First-principles data

Formula, Theory, Remark, Result
Fm-3m Cu(100) on Pm-3m CsPbF3(100), r2SCAN+rVV10 with HSE06 band edges, this method failed a lab check: a barrier's change between two metals on one substrate, Schottky barrier height for holes 0.96 eV
Ca3Pt/a-HfO2 interface, r2SCAN with HSE06 band edges, a learned potential made the glass; doubtful, Schottky barrier height for holes 4.571 eV
Sr on amorphous Al2O3, r2SCAN with HSE06 band edges, a learned potential made the glass; doubtful, Schottky barrier height for holes 5.03 eV
a-Y0.8Ta0.2O1.03N0.44/4H-SiC, r2SCAN with hybrid band edges, a learned potential made the glass, ΔEv (hole barrier) 1.175 eV